DFT results

r2SCAN meta-GGA gives Rh4CrMo3 (I4/mmm) a V_zz(Cr) of -0.48 ×10²¹ V/m², an asymmetry parameter of the electric field gradient at Cr of 0.03, a magnitude of the Cr quadrupole coupling constant of 1.76 MHz, a position of the highest-frequency peak in the chromium NQR spectrum of 0.880 MHz, a V_zz(Rh) of 1.06 ×10²¹ V/m² and an asymmetry parameter of the electric field gradient at Rh of 0.22. r2SCAN meta-GGA predicts that Ga2Nb4N (Pbam) has a V_zz(Ga) of -8.89 ×10²¹ V/m², an asymmetry parameter of the electric field gradient at Ga of 0.71, a magnitude of the Ga quadrupole coupling constant of 36.8 MHz, a position of the highest-frequency peak in the gallium NQR spectrum of 19.9 MHz, a V_zz(N) of 0.46 ×10²¹ V/m² and an asymmetry parameter of the electric field gradient at N of 0.22. r2SCAN meta-GGA gives SrRhO3 (I4/mcm) a V_zz(Sr) of -8.63 ×10²¹ V/m², an asymmetry parameter of the electric field gradient at Sr of 0.00, a magnitude of the Sr quadrupole coupling constant of 63.7 MHz, a position of the highest-frequency peak in the strontium NQR spectrum of 10.6 MHz, a V_zz(Rh) of 10.2 ×10²¹ V/m² and an asymmetry parameter of the electric field gradient at Rh of 0.00. r2SCAN meta-GGA predicts that MnMg3H7 (P63/mmc) has a V_zz(Mn) of 2.11 ×10²¹ V/m², an asymmetry parameter of the electric field gradient at Mn of 0.00, a magnitude of the Mn quadrupole coupling constant of 16.8 MHz and a position of the highest-frequency peak in the manganese NQR spectrum of 5.05 MHz. r2SCAN+rVV10 gives Al2MnTe4 (I-42m) a V_zz(Mn) of -1.22 ×10²¹ V/m², an asymmetry parameter of the electric field gradient at Mn of 0.01, a magnitude of the Mn quadrupole coupling constant of 9.71 MHz, a position of the highest-frequency peak in the manganese NQR spectrum of 2.91 MHz, a V_zz(Al) of 0.043 ×10²¹ V/m² and an asymmetry parameter of the electric field gradient at Al of 0.11. r2SCAN meta-GGA gives RuSc4Te (P21/m) a V_zz(Ru) of 10.7 ×10²¹ V/m², an asymmetry parameter of the electric field gradient at Ru of 0.35, a magnitude of the Ru quadrupole coupling constant of 119 MHz, a position of the highest-frequency peak in the ruthenium NQR spectrum of 35.0 MHz, a V_zz(Te) of 6.61 ×10²¹ V/m² and an asymmetry parameter of the electric field gradient at Te of 0.63. r2SCAN meta-GGA gives Pd3Pt3Ag2 (C2/m) a V_zz(Ag) of 2.57 ×10²¹ V/m² and an asymmetry parameter of the electric field gradient at Ag of 0.10. r2SCAN meta-GGA gives ReGdH9 (P63/mmc) a V_zz(Gd) of -15.8 ×10²¹ V/m², an asymmetry parameter of the electric field gradient at Gd of 0.08, a magnitude of the Gd quadrupole coupling constant of 485 MHz, a position of the highest-frequency peak in the gadolinium NQR spectrum of 243 MHz, a V_zz(Re) of 2.07 ×10²¹ V/m² and an asymmetry parameter of the electric field gradient at Re of 0.54.